We ran MACE-MPA-0 (machine-learned potential) on Sc3GaN4 (space group C2/m) and found that its volume of the conventional unit cell is 176.7 Å³, its number of atoms in the cell is 16 and its volume per atom is 11.04 Å³.
When the nickel molybdenum nitride Ni<sub>3</sub>Mo<sub>2</sub>N<sub>4</sub> (space group P-31m) is calculated with r²SCAN, the conventional cell volume is 351.4 Å³ and the number of atoms in the cell is 36.
We ran r²SCAN+D3(BJ) on the sodium arsenide Na<sub>3</sub>As (space group Fm-3m) and found that its unit-cell volume (16 atoms) is 343.0 Å³ and its volume per atom is 21.44 Å³.
When rock-salt GeS (space group Fm-3m) is calculated with r²SCAN, the unit cell volume (Z = 4) is 156.4 Å³.
When Mg<sub>2</sub>AsPSe<sub>6</sub> (space group R3) is calculated with rVV10, the volume of the unit cell (hexagonal axes, Z = 3) is 750.7 Å³ and the volume per atom is 25.02 Å³.
We ran r²SCAN on the Ca-Rh-Pd compound CaRhPd<sub>6</sub> (space group P6<sub>3</sub>/mmc) and found that its unit-cell volume (16 atoms) is 250.4 Å³ and its volume per atom is 15.65 Å³.
When the Ni-Au-Cd compound Ni<sub>2</sub>AuCd (space group P4/mmm) is calculated with rSCAN, the unit-cell volume (Z = 1) is 57.02 Å³.
When Hf<sub>3</sub>Ti<sub>4</sub>GeO<sub>16</sub> (space group P2/c) is calculated with r²SCAN, the volume of the unit cell is 500.6 Å³, the number of formula units Z is 2 and the volume per atom is 10.43 Å³.
We ran GFN1-xTB (tight binding) on the tantalum tungsten selenide TaW<sub>3</sub>Se<sub>8</sub> (space group Pmm2) and found that its conventional cell volume is 222.3 Å³ and its number of formula units Z is 1.
We ran GGA-PBEsol on the barium strontium oxide Ba<sub>5</sub>SrO<sub>6</sub> (space group C2/m) and found that its unit cell volume is 480.3 Å³ and its number of atoms in the cell is 24.
We ran r²SCAN on CeNi3Si2 (space group Cmmm) and found that its volume of the conventional unit cell (12 atoms) is 166.2 Å³ and its volume per atom is 13.85 Å³.
When ZrTi3Li4 (space group I4mm) is calculated with GGA-PBEsol, the unit cell volume is 301.3 Å³, the number of atoms in the cell is 16 and the volume per atom is 18.83 Å³.
We ran GGA-PBEsol on the indium aluminum antimonide In<sub>2</sub>AlSb<sub>3</sub> (space group C222<sub>1</sub>) and found that its volume of the unit cell (24 atoms) is 783.1 Å³.
When NaCl-type LaP is calculated with GGA-PBEsol, the unit cell volume is 213.4 Å³, the number of atoms in the cell is 8 and the volume per atom is 26.68 Å³.
We ran r²SCAN on the sodium rubidium tantalum sulfide NaRbTa<sub>2</sub>S<sub>4</sub> (space group P-3m1) and found that its unit cell volume is 154.2 Å³ and its number of formula units Z is 1.
We ran r²SCAN on the manganese iron silicide Mn<sub>2</sub>Fe<sub>7</sub>Si<sub>3</sub> (space group P2<sub>1</sub>/m) and found that its conventional cell volume (Z = 2) is 281.0 Å³.